Computed values

According to Boltzmann equation in r2SCAN, Cu2CdGeTe3S [Cm] has a coherence fraction κC/(κP + κC) at 300 K from r2SCAN BTE calculations of 1.75 %, a r2SCAN Boltzmann-transport lattice thermal conductivity anisotropy (highest/lowest direction) at 300 K of 1.26, a lowest principal lattice thermal conductivity at 300 K from the phonon Boltzmann equation with r2SCAN force constants of 3.36 W/m·K, a mean relative phonon linewidth at 300 K (BTE, r2SCAN) of 2.06 % and a directionally averaged lattice contribution to the thermal conductivity at 300 K (DFT, r2SCAN) of 3.8 W/m·K. According to DFT (PBEsol), a dilute Cr solute in HfTi5C5 [C2/m] has a solution energy of Cr on the Ti site of 1.08 eV, a solution energy of Cr on the Ti site at saturation of 1.08 eV and a relaxation volume of Cr on the Ti site of -4.0 Å^3.